La$_{3}$InO$_{6}$ (Cmc2$_{1}$) by G₀W₀@r2SCAN, before the exciton -> theoretical G0W0 band gap without excitonic effects 4.77 eV
AlTaO$_{4}$ (C2/m) by G₀W₀@r2SCAN, before the exciton -> theoretical G0W0 band gap without excitonic effects 6.74 eV
ZnAl4S7 (Pmn21) by G₀W₀@r2SCAN, before the exciton -> theoretical G0W0 band gap without excitonic effects 5.01 eV
LaBN2 (P-1) by G₀W₀@r2SCAN, before the exciton -> theoretical G0W0 band gap without excitonic effects 3.61 eV